Nb12PtZn3 (space group Pmmm)
functional: r2SCAN
mean atoms-in-molecules (AIM) charge on Nb: 0.37 e
mean atoms-in-molecules (AIM) charge on Pt: -2.06 e
mean atoms-in-molecules (AIM) charge on Zn: -0.77 e

ZrNi6Al (space group P4/mmm, No. 123), (110) biaxial strain, ε = -3%
functional: PBEsol
electronic density of states near the Fermi level (within about 0.2 eV): 0.672 states/eV per atom
E_strained − E_unstrained: 23.56 meV per atom
average in-plane stress (σxx + σyy)/2 (tensile > 0): -10.88 GPa

BaTiO3(010) [Amm2] on a Gd2Ti2O7(110) [Fd-3m] substrate
functional: r²SCAN+rVV10
work of separation W_sep: 1.32 J/m²
shortest distance across the interface: 1.79 angstrom
interface dipole: 0.19 eV

Sr2CuBi (space group Fm-3m, No. 225), temperature: 300, bands: hse06, carriers: electrons, doping: 19
functional: AMSET without the carriers' screening of phonons (r²SCAN's bands fitted to HSE06's, with spin-orbit coupling)
electron mobility at 300 K (AMSET): 909 cm2/V·s
AMSET electron mobility along the second-best axis at 300 K: 909 cm2/V·s
relative contribution of polar optical phonons to electron scattering in the pure crystal at 300 K: 86 %
polar optical phonon scattering rate of electrons in the pure crystal at 300 K: 10.3 per ps
electron drift mobility μ computed using AMSET at a carrier density of 10¹⁹ cm⁻³ and 300 K: 664 cm2/V·s
electrical conductivity at an electron concentration of 10¹⁹ cm⁻³ and 300 K (AMSET): 1065 S/cm

PbB2O3F2 (space group P31m, No. 157), evaluated at temperature T = 300 K
functional: r2SCAN
median MFP of heat-carrying phonons: 47 nm
median group velocity of heat-carrying phonons: 2.7 km/s
median phonon lifetime (heat-carrying modes): 18 ps

Y2RuIr3Ge4 (space group P-4m2, No. 115)
functional: r2SCAN
ε″ (interband, 3 eV): 11
ε″ (interband, 5 eV): 8.5

Sr2Pd4InAs3 (space group C222, No. 21), Na atom occupying a Sr lattice site, substituted fraction x = 1/6
functional: r2SCAN
lattice parameter a: 6.184 angstrom
unit-cell edge length b: 6.182 angstrom
unit cell dimension c: 10.69 angstrom
doped-site bond distance d_avg, averaged over the 17 nearest neighbours: 3.402 angstrom
relative change in volume per atom: -0.787 %

VCo2 (space group Immm, No. 71)
functional: optB88-vdW
calculated band gap Eg: 0.00 eV